Computed values

When Se in C2221 (uniaxial [100] strain of +0.5%) is calculated with r2SCAN+D3(BJ) (remark: doubtful: it relaxed to a cell whose proportions differ from the given one's by over 8%), the energy relative to the unstrained cell is -0.087 meV/atom and the uniaxial stress, positive in tension is 0.194 GPa.
When MnCo2InN in P4/mmm (uniaxial [001] strain of +0.8%) is calculated with MACE-MPA-0 (machine-learned potential), the energy relative to the unstrained cell is 0.568 meV/atom and the uniaxial stress, positive in tension is 1.984 GPa.
We ran PET-OMat-S (machine-learned potential) on ZrSnO4 in I-4m2 (+1.6% biaxial strain in the (001) plane) and found that its energy relative to the unstrained cell is 5.077 meV/atom and its mean in-plane stress, positive in tension is 3.484 GPa.
When Ta3MoN2 in P3m1 ((0001) in-plane biaxial strain of +1.5%) is calculated with PET-MAD-S 1.6 (machine-learned potential), the energy relative to the unstrained cell is 6.142 meV/atom and the mean in-plane stress, positive in tension is 4.944 GPa.
When L11 PtCu in R-3m ((11-20) in-plane biaxial strain of +1.5%) is calculated with MEAM (force field), the energy relative to the unstrained cell is 4.866 meV/atom and the mean in-plane stress, positive in tension is 3.728 GPa.
When HfSnO4 in Cmmm ((001) in-plane biaxial strain of -0.5%) is calculated with SevenNet-0 (machine-learned potential), the energy relative to the unstrained cell is 0.600 meV/atom and the mean in-plane stress, positive in tension is -1.532 GPa.
We ran r2SCAN on Cd2SeTe in R3m (uniaxial [0001] strain of -1%) and found that its energy relative to the unstrained cell is 0.627 meV/atom and its uniaxial stress, positive in tension is -0.543 GPa.
When Ge7C in P-43m ((111) in-plane biaxial strain of +1.6%, no out-of-plane cell relaxation) is calculated with CHGNet 0.3.0 (machine-learned potential), the energy relative to the unstrained cell is 4.571 meV/atom and the mean in-plane stress, positive in tension is 2.358 GPa.
When Au3NbTe4 in P-43m (-3% biaxial strain in the (110) plane, other dimensions held) is calculated with PBEsol, the energy relative to the unstrained cell is 13.04 meV/atom and the mean in-plane stress, positive in tension is -2.497 GPa.
When Pb3CdSe4 in P4/mmm (-1.5% uniaxial strain along [110]) is calculated with PET-MAD-S 1.6 (machine-learned potential), the energy relative to the unstrained cell is 2.206 meV/atom and the uniaxial stress, positive in tension is -1.731 GPa.
We ran EAM (force field) on TiAu4 in Pnma (+1.5% biaxial strain in the (001) plane) and found that its energy relative to the unstrained cell is 3.751 meV/atom and its mean in-plane stress, positive in tension is 2.324 GPa.
When Co4NiCu3 in R-3m ((10-10) in-plane biaxial strain of +1%) is calculated with EAM (force field), the energy relative to the unstrained cell is 1.802 meV/atom and the mean in-plane stress, positive in tension is 2.487 GPa.
We ran OFR2 on TiIr in P4/mmm (-2.4% uniaxial strain along [001]) (remark: doubtful) and found that its energy relative to the unstrained cell is 6.497 meV/atom.
We ran PET-MAD-S 1.6 (machine-learned potential) on Rb2NaCoH6 in P-3m1 (shear strain of +2.4% between the [0001] and [1-100] directions) and found that its energy relative to the unstrained cell is 0.117 meV/atom and its shear stress is 0.116 GPa.
We ran r2SCAN on 2H-ScCuO2 (shear strain of +1.2% between the [1-100] and [11-20] directions) and found that its energy relative to the unstrained cell is 0.438 meV/atom and its shear stress is 0.908 GPa.
We ran LDA on half-Heusler ScPdSb ((001) in-plane biaxial strain of +0.5%) and found that its energy relative to the unstrained cell is 0.542 meV/atom and its mean in-plane stress, positive in tension is 0.860 GPa.